Calculated properties

PBEsol run on Al4BNPAs3 (Cm, no. 8) finished: unit cell volume (20 atoms) = 355.6 Å³
PET-MAD-S 1.6 (machine-learned potential) run on Pb2Zn4SSe5 (Cm, no. 8) finished: unit cell volume = 633.1 Å³, number of atoms in the cell = 24
PBEsol run on In2Al2BAs5 (R3m, no. 160) finished: unit cell volume (hexagonal axes) = 692.4 Å³, number of atoms in the cell = 30
r²SCAN+rVV10 run on HfNbO4 (Cmmm, no. 65) finished: unit cell volume (Z = 2) = 146.4 Å³, volume per atom = 12.20 Å³
PBEsol run on NbRu (R-3m, no. 166) finished: unit cell volume (hexagonal axes, Z = 3) = 92.60 Å³, volume per atom = 15.43 Å³
r2SCAN run on Sc6Ag3Zn (P21/m) finished: unit cell volume = 409.6 Å³, number of formula units Z = 2
MACE-MPA-0 (machine-learned potential) run on Mo5Ru (C2/m, no. 12) finished: unit cell volume = 188.8 Å³, number of formula units Z = 2
PET-OMAD-S (machine-learned potential) run on Y2PtTe (R3m, no. 160) finished: unit cell volume (hexagonal axes) = 314.3 Å³, number of formula units Z = 3, volume per atom = 26.19 Å³
r2SCAN run on Zr5BeSb3 (P63/mcm) finished: unit cell volume (18 atoms) = 367.4 Å³
LDA run on PbSnSeTe (P3m1, no. 156) finished: unit cell volume = 148.2 Å³, number of formula units Z = 1, volume per atom = 37.06 Å³
r²SCAN+rVV10 run on SrY2Ga2O5S2 (I4/mmm, no. 139) finished: unit cell volume = 328.6 Å³, number of formula units Z = 2
PBEsol run on rock-salt indium(III) nitride (Fm-3m, no. 225) finished: unit cell volume (8 atoms) = 99.92 Å³, volume per atom = 12.49 Å³
r²SCAN+rVV10 run on ZrSnS2Se2 (C2/m, no. 12) finished: unit cell volume = 290.4 Å³, number of formula units Z = 2, volume per atom = 24.20 Å³
r2SCAN run on Mg3WN4 (C2/m, no. 12) finished: unit cell volume = 385.9 Å³, number of formula units Z = 4
PBE+U run on Ca3LaVO6 (C2/c, no. 15) finished: unit cell volume (Z = 4) = 601.9 Å³, volume per atom = 13.68 Å³
PBEsol run on CaGeO (P4/nmm, no. 129) finished: unit cell volume = 96.54 Å³, number of formula units Z = 2, volume per atom = 16.09 Å³